We ran HSE06 hybrid DFT on monoclinic Pb2HgO2IBr [Cm] and found that its calculated band-gap energy is 2.83 eV.
When monoclinic strontium lanthanum bromide (SrLaBr5) [P21/m] is calculated with HSE06 hybrid DFT, the calculated band-gap energy is 4.08 eV.
We ran HSE06 hybrid DFT on triclinic CoV3(PO4)4 [P1] and found that its calculated band-gap energy is 1.55 eV.
We ran HSE06 hybrid DFT on rhombohedral calcium magnesium oxide (CaMgO4) [R-3] (P-1-ordered, unlike-pair fraction 50%) and found that its calculated band-gap energy is 5.55 eV.
We ran HSE06 hybrid DFT on VB2O4 [C2/c] and found that its calculated band-gap energy is 4.86 eV.
We ran r2SCAN meta-GGA on hexagonal ordered ScAs0.5P0.5 [P63/mmc] and found that its calculated band-gap energy is 0.00 eV.
We ran r2SCAN meta-GGA on tetragonal calcium lanthanum tin oxide (Ca2LaSnO) [P4/mmm] and found that its calculated band-gap energy is 0.00 eV.
When Ti2IBr3 [Pmn21] is calculated with HSE06 hybrid DFT, the calculated band-gap energy is 2.57 eV.
When trigonal GdYCBr2 [P3m1] is calculated with HSE06 hybrid DFT, the calculated band-gap energy is 1.25 eV.
When a random alloy of Zr0.75Nb0.25O2 [P21/c] is calculated with HSE06 hybrid DFT, the calculated band-gap energy is 1.47 eV.
When the (100) surface of V4Ru4Ir5 [I4/m] (14.5 Å film) is calculated with HSE12s, the calculated band-gap energy is 0.00 eV.
When YIr2B2 [Fddd] is calculated with HSE06 hybrid DFT, the calculated band-gap energy is 0.00 eV.
We ran HSE06 hybrid DFT on Na3Ca2SbS6 [C2/m] and found that its calculated band-gap energy is 1.90 eV.
When a random alloy of Ni0.667Ca0.333Nb2O6 [Pbcn] is calculated with HSE06 hybrid DFT, the calculated band-gap energy is 4.39 eV.
We ran r2SCAN meta-GGA on monoclinic Ca4O(PO4)2 [P21] and found that its calculated band-gap energy is 5.13 eV.
We ran HSE06 hybrid DFT on MgAs2S4 [C2/m] and found that its calculated band-gap energy is 1.07 eV.